Within DFT (r2SCAN), orthorhombic Sc3Cu4Sn2Si2 (space group Immm) is found to have an Im ε_inter at ħω = 0.5 eV of 30, an Im ε_inter at ħω = 0.75 eV of 25, an Im ε_inter at ħω = 1 eV of 19, an Im ε_inter at ħω = 1.25 eV of 17, an Im ε_inter at ħω = 1.5 eV of 19 and an Im ε_inter at ħω = 2 eV of 21.
Within DFT (r2SCAN), rhombohedral La4RhAgAu2 (space group R-3m) is found to have an Im ε_inter at ħω = 0.5 eV of 51, an Im ε_inter at ħω = 0.75 eV of 30, an Im ε_inter at ħω = 1 eV of 22, an Im ε_inter at ħω = 1.25 eV of 15, an Im ε_inter at ħω = 1.5 eV of 12 and an Im ε_inter at ħω = 2 eV of 19.
Within DFT (r2SCAN), MgRh2Al10 (space group Cmcm) is found to have an Im ε_inter at ħω = 0.5 eV of 66, an Im ε_inter at ħω = 0.75 eV of 66, an Im ε_inter at ħω = 1 eV of 54, an Im ε_inter at ħω = 1.25 eV of 43, an Im ε_inter at ħω = 1.5 eV of 41 and an Im ε_inter at ħω = 2 eV of 40.
cubic YMgZn4 (space group F-43m) was studied in DFT (r2SCAN), where its Im ε_inter at ħω = 0.5 eV equals 25, its Im ε_inter at ħω = 0.75 eV equals 40, its Im ε_inter at ħω = 1 eV equals 73, its Im ε_inter at ħω = 1.25 eV equals 43, its Im ε_inter at ħω = 1.5 eV equals 45 and its Im ε_inter at ħω = 2 eV equals 26.